Simulation summary

Q: What does r2SCAN+U give for CaYMo$_2$O$_6$ (Pm)?
A: The hull distance is 9 meV/atom and the density is 5.65 g/cm^3.

Q: What does r2SCAN with HSE06 band edges give for a Mg$_{Sn}$ center in inverse spinel magnesium orthostannate (Imma) (remark: further charges may be stable)?
A: The no-phonon line energy for electron trapping by the defect in charge state -1 is 2.41 eV, the reorganisation energy λ for electron capture by a centre of charge -1 is 0.68 eV, the ⟨ħω⟩ (e⁻ capture, initial q = -1) is 61 meV, the lower bound on the Huang–Rhys factor S for electron capture in charge state -1 is 11.1, the configuration-coordinate crossing-point barrier for electron capture by the -1 charge state is 1.10 eV and the luminescence peak if a centre of charge -1 captures an electron radiatively is 1.73 eV.

Q: What does r2SCAN+rVV10 give for EuY$_2$Te$_4$ (P2/m)?
A: The V$_{zz}$ at the Eu nucleus is -4.67 ×10²¹ V/m², the Eu-site field-gradient asymmetry parameter is 0.27, the size of the Eu NMR quadrupolar coupling C$_Q$ is 102 MHz and the highest nuclear quadrupole resonance frequency of europium is 30.2 MHz.

Task: estimate the hybrid DFT (HSE06) result for AuInTe$_2$ (P3m1).
Answer: calculated band-gap energy 0.0 eV

Q: What does r2SCAN+rVV10 give for Rb$_3$AgNp$_2$S$_6$ (C2/m)?
A: The hull distance is 41 meV/atom, the cohesion energy is 4.37 eV per atom, the density is 5.29 g/cm^3 and the heat of formation with spin-orbit effects included is -1.539 eV per atom.

Task: estimate the DFT (LDA) result for C2H8IN (C2/m) (at 4.5 GPa).
Answer: calculated minimum direct energy gap 4.553 eV

Q: What does DFT (r2SCAN) give for La$_2$ScSi$_2$ (Immm)?
A: The magnetic moment per atom is 0.0 μB per atom.

Task: estimate the hybrid DFT (HSE06) result for Mg2FeSbO6 (P21/m).
Answer: largest magnitude of the magnetisation integrated over one Fe-centred atomic sphere 4.05 μ_B